Computed values

| crystal | symmetry | system | theory | result | expt. |
|---|---|---|---|---|---|
| trigonal Mo3NbSe6Te2 | #156 | at p = 6 GPa | rev-vdW-DF2 | calculated band gap 0.00 eV | - |
| GaAlSeS | P3m1 | -1% biaxial strain in the (0001) plane | evGW0@r2SCAN | calculated smallest direct gap 3.550 eV | - |
| tetragonal PuPoO4 | #141 | - | r²SCAN | hole mass (in the ab plane) 3.2 m_e | - |
| Cs2PuBr3Cl3 | P1 | - | PET-OMat-S (machine-learned potential) | bulk modulus 7 GPa | - |
| α-lanthanum(III) sulfide | - | - | HSE06 | calculated least direct gap 1.76 eV; calculated band gap with spin-orbit coupling 1.72 eV | La2S3 (phase not stated): band gap = 2.77 eV; La2S3 (γ, Th3P4-defect structure, I-43d): optical gap = 2.8 eV |
| hexagonal CaAs | #189 | - | r2SCAN+rVV10 | mean Bader basin volume (Ca) 14.7 Å³; mean Bader basin volume (As) 37.3 Å³ | - |
| tetragonal GaBiSr2O6 | #87 | mobile electrons | HSE06 + spin-orbit coupling | Seebeck coefficient at 600 K (doping 1e+18 per cm³) -431 μV/K; Seebeck coefficient at 600 K (doping 1e+19 per cm³) -239 μV/K; Seebeck coefficient at 600 K (doping 1e+20 per cm³) -85 μV/K | - |
| monoclinic LaCa2SbO6 | #7 | - | r²SCAN | gap slope with pressure 58.9 meV/GPa; calculated gap slope with log volume -7.92 eV; calculated least direct gap slope with log volume -7.94 eV; hydrostatic bulk modulus 134 GPa | - |